[r2SCAN] Mg₂ZnTeO₆ in R3, rhombohedral, at 600 K: frequency below which heat is carried in 100 nm grains (50%) = 77 cm-1, frequency below which heat is carried in 100 nm grains (90%) = 233 cm-1
[r2SCAN+rVV10] Fm-3m Al(111) on Im-3m K(111): work of separation = 0.728 J/m², shortest distance across = 3.29 Å, contact potential = 1.90 eV
[r2SCAN] Au3Ag3Al2 in P-62m (remark: doubtful: it includes the strain energy of another functional's geometry): formation energy = -0.2 eV per atom
[r2SCAN+SOC] C14 TaCo2 in P63/mmc: orbital moments (spins along c, Ta) = -0.012 μB, orbital moments (spins along a, Ta) = -0.007 μB
[HSE06+SOC] Ce(SO4)2·4H2O in Fddd, electrons (remark: The electrons are so heavy that they may hop rather than move in bands, which the calculation assumes): Seebeck coefficient at 600 K (doping 1e+18 per cm³) = -896 μV/K, Seebeck coefficient at 600 K (doping 1e+19 per cm³) = -698 μV/K, Seebeck coefficient at 600 K (doping 1e+20 per cm³) = -499 μV/K, Seebeck coefficient at 600 K (doping 1e+21 per cm³) = -298 μV/K
[r2SCAN] RbK₂Mg₃H₉ in R-3m, rhombohedral: energy above hull = 24 meV/atom, cohesive energy = 2.23 eV/atom, density = 1.89 g/cm³
[SevenNet-l3i5 (machine-learned potential)] Pb2NbIrO6 in Fm-3m: shear modulus (Hill average) = 63.60 GPa, Young's modulus (Hill average) = 172.6 GPa, elastic constant C11 = 331.1 GPa, elastic constant C12 = 134.8 GPa, elastic constant C44 = 47.24 GPa, Poisson's ratio (Hill average) = 0.356
[r2SCAN+rVV10] non-crystalline (TiO₂)₀.₉₃₆(La₂O₃)₀.₀₆₄ (remark: a learned potential made the glass; this method failed its lab check; its conductivities tend to be low): Allen-Feldman thermal conductivity (100 K) = 0.481 W/(m K), Allen-Feldman thermal conductivity (150 K) = 0.705 W/(m K), Allen-Feldman thermal conductivity (200 K) = 0.869 W/(m K), Allen-Feldman thermal conductivity (250 K) = 0.986 W/(m K), Allen-Feldman thermal conductivity (400 K) = 1.18 W/(m K), Allen-Feldman thermal conductivity (500 K) = 1.24 W/(m K)